NpCe₂Rb₂S₆ [C2/m, #12] was studied in r2SCAN+rVV10, where its average electron effective mass equals 22.00 m₀.

LaYPdPt [Amm2] was studied in r2SCAN, where its B0 equals 88 GPa.

Within r2SCAN+rVV10 shifted to the HSE06 gap, Sb₂Se [P1, #1] is found to have a calculated onset–gap separation (E_onset − E_gap) of 0.25 eV, a direct absorption edge (α = 10 μm⁻¹) of 1.06 eV, a direct absorption coefficient at 589 nm of 30 per μm and a theoretical maximum power conversion efficiency of a 0.5 μm thick solar cell from direct absorption of 20.0 %.

Within r2SCAN, SrCdO2 [Pnma] is found to have a heat of formation of -2.13 eV atom⁻¹.